Simulation summary

formula, symmetry, theory, Rb 4p orbital occupancy per atom, occupied Rb 4p band centre relative to the VBM [eV], H 1s orbital occupancy per atom, occupied H 1s band centre relative to the VBM [eV]
rock-salt RbH, #225, r2SCAN+rVV10, 6.0, -10.51, 1.6, -0.50